Q: What does r²SCAN give for La2ScRh3As4 (P-4m2)?
A: The lanthanum 5d occupation number per atom is 2.1, the barycentre of the filled part of the La 5d band referenced to the Fermi energy is -2.78 eV, the lanthanum 4f occupation number per atom is 0.2, the barycentre of the filled part of the La 4f band referenced to the Fermi energy is -1.76 eV, the scandium 3d occupation number per atom is 1.8 and the barycentre of the filled part of the Sc 3d band referenced to the Fermi energy is -2.17 eV.

Task: estimate the r2SCAN+rVV10 result for tetragonal Cs2YbMgAs2 (P-4m2).
Answer: cesium 5p occupation number per atom 5.9, occupied Cs 5p band centre relative to the VBM -10.88 eV, ytterbium 5d occupation number per atom 1.9, ytterbium 4f occupation number per atom 13.8, occupied Yb 4f band centre relative to the VBM -0.06 eV and arsenic 4s occupation number per atom 1.6